DFT results

## tetragonal ZnCdTe₂ (space group P4̄m2)
DFT (LDA) results
cell volume V: 120.0 Å³
number of formula units Z: 1